crystal, space group, case, functional, remark, result
Ta₂Nb₂AsN₃, Pmm2, "under biaxial strain of +1.6% in the (001) plane, other dimensions fixed", PBEsol, -, min. optical phonon freq. at Γ (imag. as negative) 81.16 cm-1
PdAuIn₂, P4/mmm, -, PBEsol, -, min. optical phonon freq. at Γ (imag. as negative) 59.77 cm-1; basal-plane ρ_e-ph at 300 K 18.20 micro-ohm cm; 300 K lattice-scattering resistivity along c 21.79 micro-ohm cm; λ 0.673; conduction-electron mean free path at 300 K 6.510 nm
CuWSe₄, P2/c, -, r2SCAN, -, min. optical phonon freq. at Γ (imag. as negative) 43.36 cm-1
BaMg₂O₃, Immm, -, r2SCAN, -, min. optical phonon freq. at Γ (imag. as negative) 110.4 cm-1; mean electronic dielectric constant ε_∞ 3.541; zero-frequency electronic refractive index (directional average) 1.882
Zr2GeTiO8, I-4, -, PBEsol, -, min. optical phonon freq. at Γ (imag. as negative) 149.8 cm-1; lattice thermal conductivity (κ_xx + κ_yy + κ_zz)/3 at 300 K 5.425 W m-1 K-1; phonon thermal conductivity κ_ph in the plane normal to c at 300 K 6.140 W m-1 K-1; isotropic average of the lattice thermal conductivity tensor at 300 K in the absence of isotopic disorder 5.449 W m-1 K-1
HfZr₅Rh₄Cu₂, I4mm, under biaxial strain of +3% in the (110) plane, r2SCAN, -, min. optical phonon freq. at Γ (imag. as negative) 25.75 cm-1
NiSn, P6₃/mmc, constrained to the PtSn lattice, HISS, -, min. optical phonon freq. at Γ (imag. as negative) 88.91 cm-1
AlS, R-3m, -, rev-vdW-DF2, -, min. optical phonon freq. at Γ (imag. as negative) 87.78 cm-1; lattice thermal conductivity (κ_xx + κ_yy + κ_zz)/3 at 300 K 25.98 W m-1 K-1; phonon thermal conductivity κ_ph in the plane normal to c at 300 K 37.72 W m-1 K-1; c-axis component of the lattice thermal conductivity tensor at 300 K 2.494 W m-1 K-1; isotropic average of the lattice thermal conductivity tensor at 300 K in the absence of isotopic disorder 26.34 W m-1 K-1
CaAl₂O₄, P2₁/m, under biaxial strain of +1.6% in the (001) plane, r2SCAN, -, min. optical phonon freq. at Γ (imag. as negative) 145.5 cm-1
In₃Ga₂P₃Sb₂, R3m, uniaxially strained by +2% along [1-100], r2SCAN, -, min. optical phonon freq. at Γ (imag. as negative) 27.34 cm-1
Ge₂TiCl₈, C2/m, -, r²SCAN+rVV10, doubtful, min. optical phonon freq. at Γ (imag. as negative) -96.35 cm-1
Rb2TeCl4I2, I4/m, -, r2SCAN, -, min. optical phonon freq. at Γ (imag. as negative) 30.90 cm-1; mean electronic dielectric constant ε_∞ 3.550; zero-frequency electronic refractive index (directional average) 1.884; birefringence Δn (n_e − n_o) 0.270